DFT results

The (100) surface of InAu3Sn [Pmmn] (5.5 Å film) was studied in r2SCAN, where its surface energy equals 0.6 J/m².
Within r2SCAN+rVV10, ReHgCl6(0001) [P3112, No. 151] is found to have a surface energy of 0.1 J/m².
The (111) surface of MgGe2O5 [Pbam] was studied in r2SCAN, where its surface energy equals 1.1 J/m².
Ag3Fe2B(001) [P21/m, No. 11] was studied in r2SCAN, where its surface energy equals 0.9 J/m².
The (111) surface of Sc5Co2 [C2/c] (no spin) was studied in r2SCAN, where its surface energy equals 1.3 J/m².
Within r2SCAN+rVV10, Zr4SrSe8(0001) [R-3m, No. 166] (terminated by a half-occupied layer of Sr, with 4 Se beneath) is found to have a surface energy of 0.4 J/m².
Within r2SCAN+rVV10, CdCa2Se3(22-1) [Cc, No. 9] is found to have a surface energy of 0.6 J/m².
Zn8Cu16Ge8OS31(100) [Cm, No. 8] was studied in r2SCAN (remark: perhaps lowered by a distortion), where its surface energy equals 0.6 J/m².